Computed values

tetragonal Ti2Ni4InGa in P4/mmm by r²SCAN => conventional cell volume 107.3 Å³, number of formula units Z 1, volume per atom 13.41 Å³
monoclinic Si3GeC2 in Cm by GGA-PBEsol => conventional cell volume 159.4 Å³, number of formula units Z 2
cotunnite-type zirconium dioxide in Pnma by rigid-ion Morse (force field) => conventional cell volume 124.7 Å³, number of atoms in the cell 12, volume per atom 10.39 Å³
cubic Pd3Al in Fm-3m by SCAN+rVV10 => conventional cell volume 229.5 Å³, number of formula units Z 4
orthorhombic Rb2ZrS3 in Cmcm by r2SCAN+rVV10 => conventional cell volume 730.6 Å³, number of atoms in the cell 24
tetragonal potassium periodate in I4_1/a by HSE => conventional cell volume (24 atoms) 429.8 Å³, volume per atom 17.91 Å³
tetragonal Sc3In2N5 in I4/mmm by vdW-DF2 => conventional cell volume 260.4 Å³, number of formula units Z 2
orthorhombic NaCuH2Te2 in Pccm by WC => conventional cell volume 282.4 Å³, number of atoms in the cell 12
rhombohedral Ni2InSbO6 in R3 by r²SCAN => conventional cell volume (hexagonal axes) 330.9 Å³, number of atoms in the cell 30, volume per atom 11.03 Å³
orthorhombic MgSn2Ge3O6 in Pmm2 by r2SCAN+rVV10 => conventional cell volume 183.7 Å³, number of formula units Z 1
orthorhombic NdNiGa2 in Cmmm by r²SCAN => conventional cell volume (Z = 4) 302.1 Å³
rhombohedral MgCoO2 in R-3m by GGA-PBEsol => conventional cell volume (hexagonal axes) 110.1 Å³, number of formula units Z 3, volume per atom 9.172 Å³
orthorhombic Zr3TaN4 in Cmmm by r²SCAN => conventional cell volume (Z = 2) 186.2 Å³
hexagonal Rh6AgGe3As in P-6m2 by r²SCAN => conventional cell volume (11 atoms) 165.3 Å³, volume per atom 15.03 Å³
Ge3S5Te in P31m by vdW-DF3-opt1 => conventional cell volume 188.5 Å³, number of atoms in the cell 9
monoclinic cadmium tetraphosphide in P2_1/c by optB86b-vdW => conventional cell volume 205.7 Å³, number of atoms in the cell 10